r2SCAN gives trigonal niobium vanadium tin carbide NbVSnC (#164) a conventional cell volume (8 atoms) of 117.9 Å³.